crystal  space group  theory  refractive index at long wavelengths  electronic permittivity  refractive index at 589 nm  birefringence at long wavelengths  birefringence at 589 nm  onset of direct absorption at 1 per μm [eV]
Rb3InNp2S6  C2/m  r2SCAN+rVV10 shifted to the HSE06 gap  2.61  6.82  1.63  0.680  1.021  1.27